Calculated properties

With GW (G0W0@r²SCAN), we obtain for GaCd₂AgSe₂S₂ (Cm) a computed band gap Eg of 1.15 eV. Calculations on Na3Co(CO3)(PO4) (P21) with r²SCAN+U yield an avg. on-site spring constant k of Na of 55 N/m, an avg. on-site spring constant k of Co of 171 N/m, an avg. on-site spring constant k of C of 902 N/m, an avg. on-site spring constant k of P of 1010 N/m and an avg. on-site spring constant k of O of 353 N/m. With DFT-r2SCAN, we obtain for rutile platinum dioxide an ε2^inter(3 eV) of 6.2 and an ε2^inter(5 eV) of 10. Calculations on PtRhTa₂ (Cmmm) with DFT-HSE06 yield a N(E) within ~0.2 eV of EF of 0.490 states/eV per atom and a mean Fermi speed of 7.892 10⁵ m/s. With DFT-r2SCAN, we obtain for Os₃₅RuTb₁₈Si₃₆ (C2) (remark: 4f moments left out) a magnetic moment of 0.00 μ_B/atom. With HSE06+SOC, we obtain for the Si/Si₀.₆₈₇₅Ge₀.₁₈₇₅Sn₀.₁₂₅ heterojunction on Si₀.₆₈₇₅Ge₀.₃₁₂₅(001) a conduction band offset ΔEc (positive if lower in Si) of 0.224 eV, a valence band offset ΔEv (positive if lower in Si₀.₆₈₇₅Ge₀.₁₈₇₅Sn₀.₁₂₅) of -0.482 eV, a computed Eg(Si) of 0.918 eV and a computed Eg(Si₀.₆₈₇₅Ge₀.₁₈₇₅Sn₀.₁₂₅) of 0.660 eV. Calculations on the Mo (110)/SrF₂ (111) interface with r²SCAN+rVV10 with HSE06 band edges yield an electron barrier height of 2.70 eV. With r²SCAN+rVV10, we obtain for Ni3Bi2 (P-3m1) a monolayer thickness between outermost atomic centers of 3.67 angstrom, a single-layer strain on separation from the parent crystal of 1.3 %, a d_interlayer (bulk) of 6.84 angstrom and a closest atomic contact between neighboring layers of 3.76 angstrom. With r²SCAN+SOC, we obtain for Ga₂ZnAg (Cmcm) a formation energy per atom of 0.11 eV atom⁻¹. With DFT-r2SCAN, we obtain for Pd₄Mg₃ (R3̄) an unscreened intraband plasma energy of 4.76 eV, a minimum Drude plasma frequency over polarization directions of 4.20 eV, an energy of the lowest plasmon mode of 14.08 eV, a LSPR quality factor −ε′/ε″ (λ = 633 nm) of 0.73, a total solar absorptance of an opaque surface of 31 % and a daylight transmittance of a 10 nm film of 34 %. Calculations on In₇AsP₆ (R3) with HSE06 with spin-orbit coupling yield a computed band gap Eg of 1.22 eV. With DFT-r2SCAN, we obtain for tetragonal zircon BiVO4 (I41/amd) (+1.5% uniaxial strain along [001]) a computed minimum vertical band gap of 2.832 eV. Calculations on BiTeO₃I (P2₁/c) with r²SCAN+rVV10 yield a bulk modulus K of 29 GPa. With r²SCAN+U, we obtain for CuZrTiO5 (P212121) a maximum local spin magnetic moment μ_spin within a sphere of 0.68 μ_B, an average spin splitting in the highest 1 eV of occupied states of 0.013 eV, a mean spin splitting ⟨ΔEs⟩ of the empty bands (lowest 1 eV) of 0.006 eV and a ΔE (lowest non-altermagnetic order minus lowest altermagnetic order) of 0.0 meV per magnetic atom. With r²SCAN+U shifted to the HSE06 gap, we obtain for cubic perovskite rubidium nickel fluoride an E_onset (direct absorption, α = 10/μm) of 6.74 eV, a direct contribution to the absorption coefficient at 589 nm of 0.00 per μm and a limiting efficiency of a 0.5-micrometre-thick solar cell based on the direct absorption spectrum of 0.0 %. Calculations on the Mn₂B₃(170) surface (Cmcm) with DFT-r2SCAN yield a surface energy of 1.93 J m⁻². Calculations on Pt₂Tl₂O₇ pyrochlore (at 600 kelvin) with DFT-r2SCAN yield an upper cut-off frequency enclosing 50% of the integrated spectral thermal conductivity κ(ω) of 49 1/cm and an upper cut-off frequency enclosing 90% of the integrated spectral thermal conductivity κ(ω) of 189 1/cm. With r²SCAN+rVV10 with HSE06 band edges, we obtain for fluorine replacing sulfur in tetradymite Bi₂Te₂S (at the chemical potential limit most favorable to the defect) (remark: further charges may be stable) an E_form at the VBM (q = +1) of 0.14 eV, an E_form at the VBM (q = 0) of 0.92 eV and an E_form at the VBM (q = -1) of 2.25 eV. With r²SCAN+U, we obtain for V₉O₂₂ (P2₁) a NV (300 K) of 7.1e+20 cm^-3, an energy offset ΔE to the next same-spin valence band of 0.00 eV and an energy spacing ΔE between the α- and β-spin valence-band tops of 1.42 eV. Calculations on O vacancy in Al2Ge2O7 (C2/c) (site 4e at 0 0.67 0.25) with r²SCAN with HSE06 band edges yield a PL FWHM (300 K, hole capture, initial charge -1) of 0.72 eV. With r²SCAN+rVV10, we obtain for monolayer SnO on W(111) (remark: the sheet didn't stay whole) an unrelaxed W_sep of 2.520 J m⁻², an interlayer spacing at the contact of 2.027 angstrom and a work function Φ of the contact of 4.209 eV. With DFT-r2SCAN, we obtain for FeVNb (Imma) (-1.2% isotropic strain within the (010) plane) a lowest zone-center optical phonon frequency (negative if imaginary) of 109.1 1/cm. With DFT-r2SCAN, we obtain for AlMn₄V₃ (Pmmm) a largest atomic magnetic moment of 3.00 μ_B, a magnetisation μ0M of 0.44 T and a magnitude of the spin polarisation of the Fermi-level density of states of 58 %. With r²SCAN+U+rVV10, we obtain for Mn₂Rb₃Br₇ (I4/mmm) a n(Rb 4p) per atom summed over filled states of 6.0, a centre of gravity of the occupied Rb 4p states with respect to the top of the valence band of -9.46 eV, a n(Mn 3d) per atom summed over filled states of 5.2, a centre of gravity of the occupied Mn 3d states with respect to the top of the valence band of -2.98 eV, a n(Br 4p) per atom summed over filled states of 5.7 and a centre of gravity of the occupied Br 4p states with respect to the top of the valence band of -1.48 eV.